DFT results

Sr3InRhO6 (space group R-3c), Mg on In's site by r2SCAN with HSE06 band edges (remark: further charges may be stable) => no. of unpaired e⁻ (charge 0) 1, no. of unpaired e⁻ (charge -1) 0.00